DFT results

Q: What does DFT (r2SCAN) give for La2Pt3AuAl4 (P-4m2)?
A: The N(EF) is 0.67 per eV per atom.

Task: estimate the DFT (r2SCAN) result for rhombohedral LaCoSi2 (R-3m, no. 166).
Answer: N(EF) 0.42 per eV per atom

Q: What does DFT (r2SCAN) give for orthorhombic YFe6In6 (Immm, no. 71)?
A: The N(EF) is 0.59 per eV per atom.

Q: What does DFT (r2SCAN) give for monoclinic Ti4Mo2Zn3C3 (C2/c, no. 15)?
A: The N(EF) is 0.69 per eV per atom.

Task: estimate the DFT (r2SCAN) result for rhombohedral Y3ScIr8 (R3m, no. 160).
Answer: N(EF) 0.54 per eV per atom

Task: estimate the DFT (r2SCAN) result for trigonal Mg3Ni4In2 (P-3m1, no. 164).
Answer: N(EF) 0.53 per eV per atom

Q: What does DFT (r2SCAN) give for cubic Fe3AuN (Pm-3m, no. 221)?
A: The N(EF) is 0.48 per eV per atom.

Q: What does DFT (r2SCAN) give for Hf2V3Cr (R-3m)?
A: The N(EF) is 1.38 per eV per atom.

Task: estimate the DFT (r2SCAN) result for tetragonal Mn2CrGa (P4/mmm, no. 123).
Answer: N(EF) 0.45 per eV per atom

Task: estimate the DFT (r2SCAN) result for Zr2NiSiP (P63/mmc).
Answer: N(EF) 0.50 per eV per atom

Task: estimate the DFT (r2SCAN) result for tetragonal La2MgPt3Al4 (P-4m2, no. 115).
Answer: N(EF) 0.62 per eV per atom

Task: estimate the DFT (r2SCAN) result for hexagonal YAl5 (P6_322, no. 182).
Answer: N(EF) 0.37 per eV per atom

Task: estimate the DFT (r2SCAN) result for rhombohedral ZnF3 (R-3c, no. 167).
Answer: N(EF) 0.27 per eV per atom

Q: What does DFT (r2SCAN) give for tetragonal Hf2ZrPd2 (P4/mbm, no. 127)?
A: The N(EF) is 0.76 per eV per atom.

Q: What does DFT (r2SCAN) give for YZr5N6 (C2/m)?
A: The N(EF) is 0.31 per eV per atom.

Q: What does DFT (r2SCAN) give for rhombohedral Cr2PdC (R3m, no. 160)?
A: The N(EF) is 0.57 per eV per atom.

Task: estimate the DFT (r2SCAN) result for triclinic Pd4PtAg5 (P-1, no. 2).
Answer: N(EF) 0.50 per eV per atom

Q: What does DFT (r2SCAN) give for hexagonal TbNi4B (P6/mmm, no. 191)?
A: The N(EF) is 0.37 per eV per atom.

Task: estimate the r2SCAN+rVV10 result for orthorhombic Ac3GeSe2 (Immm, no. 71).
Answer: N(EF) 0.31 per eV per atom

Task: estimate the DFT (r2SCAN) result for YCuAl2 (R-3m).
Answer: N(EF) 0.53 per eV per atom

Task: estimate the DFT (r2SCAN) result for orthorhombic ScGe (scandium monogermanide) (Immm, no. 71).
Answer: N(EF) 0.55 per eV per atom

Task: estimate the DFT (r2SCAN) result for tetragonal Ca2Rh4Sn3Ge (P-4m2, no. 115).
Answer: N(EF) 0.48 per eV per atom

Task: estimate the DFT (r2SCAN) result for tetragonal Sc2MnRu5Si2 (P4/mbm, no. 127).
Answer: N(EF) 0.63 per eV per atom

Q: What does DFT (r2SCAN) give for monoclinic Pd2Au5Zn5 (C2/m, no. 12)?
A: The N(EF) is 0.29 per eV per atom.